* NiMgTe (No. 216): r2SCAN+rVV10 formation energy per atom -0.49 eV atom⁻¹
* C15 ScNi2 (111) on a rhombohedral Sr3P2O8 (0001) substrate: r2SCAN+rVV10 shortest interatomic distance across the interface 2.19 Å, potential step due to the interface dipole 2.96 eV
* MgSb2O4 (P42/mbc), O vacancy, site 8h at 0.13 0.4 0, in the growth that favours it most: r2SCAN with HSE06 band edges (remark: further charges may be stable) energy of formation for net charge +2 with the electron chemical potential at the VBM -1.73 eV, energy of formation for net charge +1 with the electron chemical potential at the VBM 0.17 eV, energy of formation for net charge 0 with the electron chemical potential at the VBM 2.08 eV
* Ti3SiB (No. 63): optB88-vdW average DOS within approximately ±0.2 eV of the Fermi level 0.752 states/eV per atom
* 3R beta-copper(I) thiocyanate (No. 160), Si incorporated on the N sublattice: r2SCAN with HSE06 band edges 0–0 transition energy for electron capture starting from charge state 0 2.01 eV, dFC (electron capture, initial charge state 0) 0.41 eV, mean phonon energy of the q → q − 1 electron-capture transition with q = 0 70 meV, Huang–Rhys factor (lower bound) for electron capture in the 0 charge state 5.8, classical energy barrier to non-radiative electron capture by the defect in charge state 0 1.58 eV, emission peak energy for radiative electron capture in charge state 0 1.60 eV
* Pd2SrGe (No. 59): DFT-r2SCAN Drude plasma energy ħΩ_p 4.26 eV, Fermi-surface rms average of vF 6.05 ×10⁵ m/s, λ × ρ0 18.9 ×10⁻¹⁶ Ω m², minimum unscreened plasma frequency 1.25 eV, largest principal value of ωp 5.25 eV, ρλ along the most favorable axis 12.8 ×10⁻¹⁶ Ω m²
* BiBa4SbO (No. 107), n-type carriers: r2SCAN + spin-orbit coupling (remark: The undoped crystal's own electrons and holes change the coefficient by 10 μV/K or more up to 10¹⁸ per cm³ at 900 K, and the second set's often at heavier doping and lower temperature too. Those values hang on the gap, and on giving electrons and holes the same relaxation time. r2SCAN usually makes a gap too narrow. HSE06 gives these bands a gap of 0.70 eV) maximum power factor per unit relaxation time (PF/τ) at 300 K 4.7 ×10¹⁰ W/(m K² s)
* amorphous Hf62Si38 oxynitride with 50% N: r2SCAN+rVV10 (remark: a learned potential made the glass) mean Born effective charge (BEC) on hafnium atoms 4.65 e, mean Born effective charge (BEC) on nitrogen atoms -2.83 e, mean Born effective charge (BEC) on oxygen atoms -2.39 e, mean Born effective charge (BEC) on silicon atoms 3.42 e
* Al3NPAs (No. 44), (001)-plane biaxial strain: -1%: revTPSS E_strained − E_unstrained 1.524 meV atom⁻¹, average in-plane stress (tensile positive) -1.435 GPa
* (11-20) CuRh3Ti2 surface (No. 164): RPBE CO adsorption energy (RPBE) -1.659 eV
* HfZrO4 (HZO) (No. 65), F incorporated on the O sublattice, 4g position, fractional coordinates 0.3, 0, 0, growth environment where the defect forms most readily: r2SCAN with HSE06 band edges (remark: further charges may be stable) formation energy with the Fermi level at midgap -1.48 eV
* PdPt2Zn3 (P4/mmm): DFT-r2SCAN optical reflectivity R at 450 nm 51 %, optical reflectivity R at 550 nm 57 %, optical reflectivity R at 633 nm 60 %, optical reflectivity R at 650 nm 60 %